Calculated properties

Formula; Space group; Functional; Remark; Result
SrMgZn₃; P4₂/mmc; DFT (r2SCAN); -; "⟨V_Bader⟩(Sr) 20.2 Å^3; ⟨V_Bader⟩(Mg) 9.1 Å^3; ⟨V_Bader⟩(Zn) 26.6 Å^3"
V₅Si; Cmmm; DFT (r2SCAN); -; theoretical band-gap energy 0.00 eV
crystalline Ti₃ZrN₄ on top of a-HfO₂, interfacial oxygen 7 nm⁻²; -; r²SCAN with HSE06 band edges; "a learned potential made the glass; doubtful"; Schottky barrier Φ_p 2.845 eV
MgInCr₄Se₈; F4̄3m; DFT (r2SCAN); -; ΔE_f -0.90 eV/atom